Calculated properties

NaYbS2 (R-3m) was studied in r2SCAN+D3, where its spin moment of Yb equals 0.77 μB.